First-principles data

crystal, space group, theory, bulk elastic modulus [GPa]
KIBr₂, P6₃/mmc, hybrid DFT (HSE06), 8
Y₅Ir₃, P4/ncc, DFT (r2SCAN), 89
SrCaRu2Ge2, P4mm, DFT (r2SCAN), 58
AgBiZrS₄, Imma, DFT (r2SCAN), 63